When orthorhombic Pd-Cu-Au-Zn compound Pd6CuAu2Zn3 (Cmmm) is calculated with vdW-DF3-opt1, the cell volume V (Z = 2) is 347.3 Å³.
When tetragonal Eu-Sc-Bi compound EuScBi (I4/mmm) is calculated with r2SCAN+rVV10, the cell volume V is 354.2 Å³, the number of atoms in the cell is 12 and the volume per atom is 29.52 Å³.
We ran DFT-PBE on In3GaAlN5 (R3m) and found that its cell volume V (hexagonal axes) is 423.0 Å³ and its number of formula units Z is 3.
We ran rev-vdW-DF2 on Se (P21) (remark: doubtful) and found that its cell volume V is 108.1 Å³ and its number of atoms in the cell is 4.
We ran MACE-MPA-0 (machine-learned potential) on cubic Sc-Co-Sn compound ScCo2Sn (Pm-3m) and found that its cell volume V (16 atoms) is 239.8 Å³ and its volume per atom is 14.99 Å³.
We ran DFT-PBEsol on cubic Hf (hafnium) (Im-3m) and found that its cell volume V (2 atoms) is 42.42 Å³ and its volume per atom is 21.21 Å³.
We ran r2SCAN+rVV10 on tetragonal K5Cl4F (I4/mmm) and found that its cell volume V (20 atoms) is 565.8 Å³.
When LiSm2MnS5 (Cmc21) is calculated with DFT-r2SCAN, the cell volume V (Z = 4) is 704.9 Å³.
When orthorhombic KSrBi2O6 (potassium strontium bismuth oxide) (Pmn21) is calculated with DFT-r2SCAN, the cell volume V is 300.2 Å³, the number of formula units Z is 2 and the volume per atom is 15.01 Å³.
When orthorhombic Ni-Pb-Bi compound NiPbBi2 (Pnma) is calculated with DFT-PBEsol, the cell volume V (16 atoms) is 407.2 Å³ and the volume per atom is 25.45 Å³.
We ran DFT-r2SCAN on Ti4CoBi2 (I4/mcm) and found that its cell volume V is 542.6 Å³ and its number of formula units Z is 4.
When trigonal Hg5CdS4Te2 (P3m1) is calculated with Stillinger-Weber (force field), the cell volume V (12 atoms) is 330.5 Å³ and the volume per atom is 27.54 Å³.
We ran r2SCAN+rVV10 on cubic K-Nd-Bi compound KNdBi6 (Fm-3m) and found that its cell volume V is 984.6 Å³ and its number of formula units Z is 4.
We ran DFT (LDA) on wurtzite Si0.5Ge0.5 and found that its cell volume V (4 atoms) is 83.64 Å³ and its volume per atom is 20.91 Å³.
When tetragonal Ru-Co-Ni compound RuCo6Ni (P4/mmm) is calculated with DFT-PBEsol, the cell volume V (Z = 1) is 85.35 Å³.
When cubic LiScNiSi (lithium scandium nickel silicide) (F-43m) is calculated with DFT-r2SCAN, the cell volume V is 209.4 Å³ and the number of formula units Z is 4.